First-principles data

[GGA-PBEsol] A15 V3Ir [Pm-3n]: unit cell volume (Z = 2) = 105.8 Å³, volume per atom = 13.22 Å³
[r2SCAN+U] TiTcO4 [P-421m]: unit cell volume = 129.2 Å³, number of formula units Z = 2, volume per atom = 10.77 Å³
[WC] Ag3W5 [C2/m]: unit cell volume = 259.3 Å³, number of formula units Z = 2, volume per atom = 16.21 Å³
[PET-MAD-S 1.6 (machine-learned potential)] Hf3MoC3N [Amm2]: unit cell volume = 187.3 Å³, number of formula units Z = 2
[r²SCAN] Sr2PdPtGe6 [Amm2]: unit cell volume (20 atoms) = 413.1 Å³, volume per atom = 20.66 Å³
[r2SCAN+D3(BJ)] ordered In0.25Ga0.75P0.25Sb0.5As0.25 [Pmm2]: unit cell volume (8 atoms) = 208.3 Å³
[MACE-MPA-0 (machine-learned potential)] Sc5YN6 [P-3m1]: unit cell volume = 144.9 Å³, number of formula units Z = 1
[r²SCAN] Ti2Si5 [Cmcm]: unit cell volume (Z = 20) = 2068 Å³
[r²SCAN] CaPd6Bi [P-6m2]: unit cell volume = 412.6 Å³, number of atoms in the cell = 24, volume per atom = 17.19 Å³
[GGA-PBEsol] CuAu-ordered Ga2AsSb [P-4m2]: unit cell volume = 103.0 Å³, number of formula units Z = 1, volume per atom = 25.75 Å³
[GGA-PBEsol] Pb4CdSTe4 [R-3m]: unit cell volume (hexagonal axes, Z = 3) = 911.8 Å³, volume per atom = 30.39 Å³
[GGA-PBEsol] ordered Al0.2Sc0.8N [R-3m]: unit cell volume (hexagonal axes, 30 atoms) = 318.6 Å³, volume per atom = 10.62 Å³
[r²SCAN] lutetium stannate (Lu2Sn2O7) [Fd-3m]: unit cell volume = 1100 Å³, number of atoms in the cell = 88
[r²SCAN] CaZrO3 [R-3]: unit cell volume (hexagonal axes, Z = 6) = 409.8 Å³, volume per atom = 13.66 Å³
[MACE-MPA-0 (machine-learned potential)] In4GeTe3 [I4/mmm]: unit cell volume (16 atoms) = 470.4 Å³
[PBE+D3(BJ)] AlZnCuAs2 [Pmmm]: unit cell volume (5 atoms) = 95.35 Å³
[r²SCAN] AlPdCa [Imma]: unit cell volume = 232.1 Å³, number of formula units Z = 4, volume per atom = 19.34 Å³
[PET-MAD-S 1.6 (machine-learned potential)] ordered GeS0.5Se0.5 [R-3m]: unit cell volume (hexagonal axes, 12 atoms) = 253.8 Å³
[GGA-PBEsol] scheelite-type CaMoO4 [I41/a]: unit cell volume (24 atoms) = 306.9 Å³
[PET-OMat-S (machine-learned potential)] LaCrO3 [Pm-3m] (remark: not the ground state): unit cell volume (Z = 1) = 60.41 Å³, volume per atom = 12.08 Å³
[r2SCAN+rVV10] ScPdCu2Ni2 [Imm2]: unit cell volume = 153.8 Å³, number of formula units Z = 2
[HSE06+D3] monoclinic potassium chlorate: unit cell volume (Z = 2) = 167.5 Å³, volume per atom = 16.75 Å³
[r2SCAN+rVV10] ordered SiSe0.75S0.25 [Pmn2_1]: unit cell volume = 327.5 Å³, number of atoms in the cell = 16, volume per atom = 20.47 Å³
[PET-OMAD-S (machine-learned potential)] Cd3ZnS2Te2 [R3m]: unit cell volume (hexagonal axes, 24 atoms) = 664.4 Å³
[GGA-PBEsol] ordered Ga0.5Al0.5P [P-4m2]: unit cell volume (4 atoms) = 81.16 Å³
[GGA-PBE] TiSeN2S [I-4m2]: unit cell volume = 147.8 Å³, number of atoms in the cell = 10
[HISS] Cu5Ir2 [C2/m]: unit cell volume (14 atoms) = 176.3 Å³
[GGA-PBE] tin carbide (SnC) [P3m1]: unit cell volume = 328.8 Å³, number of atoms in the cell = 20
[BEEF-vdW] SnCdCu2Se3Te [Cm]: unit cell volume = 440.9 Å³, number of formula units Z = 2, volume per atom = 27.55 Å³
[LDA] Zn2MgO3 [P3m1]: unit cell volume = 138.5 Å³, number of atoms in the cell = 12
[r2SCAN+rVV10] Pt3AgCsSe4 [P6/mmm]: unit cell volume (Z = 1) = 235.3 Å³
[GGA-PBE] NiCo4Y [P-6m2]: unit cell volume (Z = 1) = 82.30 Å³, volume per atom = 13.72 Å³